Computed values

[HSE] Zr4Au3In (P4/mmm): minimum optical phonon frequency ω_min at the Γ point (imaginary modes negative) = 59.06 cm-1
[r2SCAN+rVV10] Ta2CSe2 (R-3m): real permittivity ε′ at 633 nm = 6.6, optical dielectric constant (imaginary part, 633 nm) = 7.2
[r²SCAN] orthorhombic NiBaSi (#64): 5d-projected local density of states at the Fermi level per eV per barium atom = 0.74, 3d-projected local density of states at the Fermi level per eV per nickel atom = 0.71, 3p-projected local density of states at the Fermi level per eV per silicon atom = 0.68
[r²SCAN] monoclinic InAg₄Mg (#12): average Bader volume of Mg = 6.3 Å^3, average Bader volume of Ag = 20.8 Å^3, average Bader volume of In = 19.7 Å^3
[r2SCAN with HSE06 band edges] Cu2ScGaO4 (P-3m1), Sc vacancy (remark: further charges may be stable): number of unpaired electrons in the -2 charge state = 1, number of unpaired electrons in the -3 charge state = 0.00
[r2SCAN with HSE06 band edges] hexagonal MgCN₂ (#194), O-on-N substitution, under the most favorable growth conditions for the defect: defect formation energy at mid-gap = 3.09 eV
[HSE] anti-CdCl2-type Cs2O (R-3m), Ba on Cs's site: trap level Et − Ev (1+/0) = 2.08 eV, trap depth Ec − Et (1+/0) = 0.18 eV
[r²SCAN] monoclinic Al₆Ga₂Mg (#12): average Bader volume of Mg = 5.9 Å^3, average Bader volume of Ga = 21.8 Å^3, average Bader volume of Al = 16.8 Å^3
[r²SCAN] tetragonal Rh₂VNb (#123): magnitude of the V quadrupole coupling constant = 0.908 MHz, highest V NQR frequency = 0.193 MHz, principal EFG component Vzz at the Rh site = 3.74 ×10²¹ V/m², asymmetry parameter of the electric field gradient at Rh = 0.36
[HISS+SOC] tetragonal V₂SiSb₃ (#115): computed VBM–CBM gap = 0.00 eV
[r²SCAN] tetragonal AlTi₄Ge₆Si (#119): net magnetic moment μ = 0.00 μB/atom
[r²SCAN] HfTa2B6 (P6/mmm), (10-13) surface: WF = 4.37 eV